With r2SCAN meta-GGA, we obtain for cesium silver sulfide (CsAg3S2) (C2/m, #12) an ε(0) of 13.2. With r²SCAN+D3(BJ)-ATM, we obtain for CsIO6Pt (P312, #149) an ε(0) of 6.9. Calculations on silver scandium titanium sulfide (Ag2Sc2TiS6) (P-31m, #162) with r2SCAN meta-GGA yield an ε(0) of 35.1. Calculations on SSe3Zn4 (I-42m, #121) (+2% strain along [001], no Poisson relaxation) with DFT (PBEsol) yield an ε(0) of 10.3. With r2SCAN meta-GGA, we obtain for Ca10Si3O12(SO4)3F2 (P-6) (remark: has imaginary modes) an ε(0) of 10.2. With r2SCAN meta-GGA, we obtain for CsXeF7 (P213) an ε(0) of 6.6. As measured, LiMgPO4 (Pnma) has a static permittivity of 6.4 (ceramic, sintered at 950 C for 2 h). With r²SCAN+D4, we obtain for lithium magnesium phosphate (Pnma, #62) an ε(0) of 7.0. With r²SCAN+U and HSE06, we obtain for Li3Ni2O6Sb (C2/m, #12) an ε(0) of 14.6.